r2SCAN meta-GGA gives Ru3Rh [Pmmn] an average QTAIM charge of Ru of 0.07 e and an average QTAIM charge of Rh of -0.21 e.
r²SCAN+rVV10 predicts that YSe3 [C2] has an electron band mass of 0.69 m_e.
r2SCAN meta-GGA predicts that Zr2Co2Zn3 [C2/m] has a magnetic moment of 0.00 Bohr magnetons per atom.
r²SCAN+rVV10 shifted to the HSE06 gap gives Rb2NaTmCl6 [Fm-3m] a photon energy at which the direct absorption coefficient reaches 10 μm⁻¹ of 6.94 eV, a direct contribution to the absorption coefficient at 589 nm of 0.00 per μm and a limiting efficiency of a 0.5-micrometre-thick solar cell based on the direct absorption spectrum of 0.0 %.
r²SCAN+rVV10 predicts that the (1 0 0) surface plane of Ho3CBi [Pm-3m] has an E_surf of 0.99 J/m².
r²SCAN+rVV10 predicts that the (0 0 1) surface plane of C5H5CoN5O3 [P-1] (outermost layer H, subsurface HO, from the bulk band edges) has a valence band maximum below the vacuum level of 4.90 eV.
r2SCAN meta-GGA gives YScO2 [R-3m] a K_0 of 123 GPa.
r²SCAN+U gives Na2CrReO6 [P21/c] a ρ of 5.93 g/cm³ and an energy relative to the most stable decomposition products of 57 meV atom⁻¹.
HSE06 hybrid DFT gives the hexagonal zinc oxide (10-10)/4H silicon carbide (11-20) heterojunction (remark: this method missed its lab check) a barrier height for holes going from ZnO to SiC of -2.06 eV and a barrier height for electrons going from SiC to ZnO of -2.66 eV.
r²SCAN with HSE06 band edges gives the trichromium silicide/silicon (100) interface, with segregated Ge (remark: this method failed its lab check) a Φ_Bn of 0.55 eV and a Φ_Bp of 0.57 eV.
HSE06 hybrid DFT predicts that the Y-Hf pair (YAl–HfAl) in AlN has a (+/0) level relative to the valence band maximum of 4.54 eV, a donor ionization energy (+/0) of 1.06 eV, an acceptor ionization energy (0/−) of 5.17 eV and a (0/−) level's depth below the conduction band minimum of 0.43 eV.
r2SCAN meta-GGA predicts that SrAgCrSe3 [P21/m] has an effective density of states in the valence band at 300 K of 2.4e+19 per cm³, an E(VB) − E(VB−1) in the spin channel of the valence-band maximum of 0.34 eV and an absolute VBM↑–VBM↓ separation of 0.05 eV.
r2SCAN meta-GGA gives Na2Li10Sn3Sb [P4/mmm] a shear elastic modulus of 22 GPa and a Young's modulus E of 52 GPa.
r2SCAN meta-GGA predicts that S on the C site (SC) in Hf4TiC2N3 [Immm] (1 in 6) has a unit cell dimension a of 3.232 Å, a cell length b of 4.574 Å, a cell parameter along the c axis of 16.12 Å, an average distance from the impurity site to the 6 nearest atoms of 2.463 Å and a ΔV_atom/V_atom of 2.753 %.
r2SCAN meta-GGA gives seligmannite PbCuAsS3 a ratio of bulk modulus to shear modulus of 1.79, a longitudinal wave speed c_L of 3.19 km/s, a transverse acoustic velocity of 1.80 km/s, a mean acoustic wave velocity of 2.01 km/s, a θ_D of 209 K and a minimum lattice thermal conductivity κ_min of 0.47 W/m-K.
HSE06 hybrid DFT predicts that Ni2Rh3O8 [C2/m] has a largest magnitude of the magnetisation integrated over one Ni-centred atomic sphere of 1.67 Bohr magnetons, a largest magnitude of the magnetisation integrated over one Rh-centred atomic sphere of 0.55 Bohr magnetons and a largest magnitude of the magnetisation integrated over one O-centred atomic sphere of 0.45 Bohr magnetons.